First-principles data

| Compound | Symmetry | Method | Result |
|---|---|---|---|
| LuRbAs2S7 | C2, No. 5 | r2SCAN+rVV10 | distance to the convex hull 53 meV/atom; atomisation energy per atom 3.82 eV/atom; density ρ 3.54 g/cm³ |
| MnFr2F5 | P4/mmm, No. 123 | r2SCAN+U | distance to the convex hull 0.0 meV/atom; density ρ 5.37 g/cm³; heat of formation with spin-orbit effects included -2.965 eV/atom |
| AgH2As3O9 | P-1, No. 2 | DFT-r2SCAN | distance to the convex hull 0.0 meV/atom; atomisation energy per atom 3.90 eV/atom; density ρ 4.46 g/cm³ |
| AgCsBrCl | P4/nmm, No. 129 | r2SCAN+rVV10 | distance to the convex hull 16 meV/atom; atomisation energy per atom 3.06 eV/atom; density ρ 4.47 g/cm³ |
| CoFr3Br5 | I4/mcm, No. 140 | r2SCAN+U+rVV10 | distance to the convex hull 2 meV/atom; density ρ 5.26 g/cm³; heat of formation with spin-orbit effects included -1.592 eV/atom |
| C27H20Br2O3 | P1, No. 1 | r2SCAN+rVV10 | distance to the convex hull 210 meV/atom; atomisation energy per atom 5.21 eV/atom; density ρ 1.68 g/cm³ |
| WGdRaKO6 | F-43m, No. 216 | DFT-r2SCAN | distance to the convex hull 0.0 meV/atom; atomisation energy per atom 6.05 eV/atom; density ρ 7.74 g/cm³; heat of formation with spin-orbit effects included -2.910 eV/atom |
| NaMo3O4(PO4)3 | P-1 | r2SCAN+U | distance to the convex hull 3 meV/atom; density ρ 3.64 g/cm³ |